Calculated properties

| compound | space group | system | functional | result |
|---|---|---|---|---|
| tetragonal HfRh₄Sc₅ | #123 | - | r2SCAN | plasma frequency 3.57 eV; rms Fermi velocity 4.01 ×10⁵ m/s; resistivity times mean free path 17.3 ×10⁻¹⁶ Ω m²; lowest plasma frequency 2.77 eV; highest plasma frequency 3.91 eV; resistivity times mean free path along best axis 15.2 ×10⁻¹⁶ Ω m² |
| lanarkite (O₅Pb₂S) | - | (001) facet, terminated by O over S | r2SCAN | outer atoms move out from slab middle (O) -0.21 Å |